DFT results

ReCsO4 (space group #62); r2SCAN; mean Cs Bader volume: 35.4 Å3; mean Re Bader volume: 12.1 Å3; mean O Bader volume: 19.0 Å3
AlMn5 (space group #65); r2SCAN; mean Mn Bader volume: 14.8 Å3; mean Al Bader volume: 14.3 Å3
Ni4MgCa2P3 (space group #115); r2SCAN; mean Ca Bader volume: 12.3 Å3; mean Mg Bader volume: 5.7 Å3; mean Ni Bader volume: 14.8 Å3; mean P Bader volume: 19.6 Å3
AgIr3La2Sb4 (space group #115); r2SCAN; mean La Bader volume: 22.7 Å3; mean Ir Bader volume: 24.5 Å3; mean Ag Bader volume: 19.4 Å3; mean Sb Bader volume: 21.8 Å3
SnNi2Dy2 (space group #127); r2SCAN; mean Dy Bader volume: 16.5 Å3; mean Ni Bader volume: 18.3 Å3; mean Sn Bader volume: 27.6 Å3
FeMgCa3NaSi4O14 (space group #1); r2SCAN+U; mean Na Bader volume: 9.4 Å3; mean Ca Bader volume: 12.3 Å3; mean Mg Bader volume: 4.9 Å3; mean Fe Bader volume: 9.2 Å3; mean Si Bader volume: 2.8 Å3; mean O Bader volume: 16.8 Å3
Ag2CuPt (space group #99); r2SCAN; mean Pt Bader volume: 17.7 Å3; mean Cu Bader volume: 11.1 Å3; mean Ag Bader volume: 16.2 Å3
Th2KRb3Se6 (space group #12); r2SCAN+rVV10; mean Rb Bader volume: 29.6 Å3; mean K Bader volume: 21.1 Å3; mean Th Bader volume: 22.8 Å3; mean Se Bader volume: 41.7 Å3
V4Si2C (space group #55); r2SCAN; mean V Bader volume: 10.1 Å3; mean Si Bader volume: 17.2 Å3; mean C Bader volume: 10.7 Å3
MgFr2F4 (space group #139); r2SCAN; mean Fr Bader volume: 36.2 Å3; mean Mg Bader volume: 4.8 Å3; mean F Bader volume: 14.9 Å3
La2Nb2Ge2N (space group I4/mmm); r2SCAN; mean La Bader volume: 25.0 Å3; mean Nb Bader volume: 15.0 Å3; mean Ge Bader volume: 27.6 Å3; mean N Bader volume: 11.3 Å3
MgFeRh2 (space group P4/mmm); r2SCAN; mean Mg Bader volume: 4.8 Å3; mean Fe Bader volume: 11.1 Å3; mean Rh Bader volume: 19.8 Å3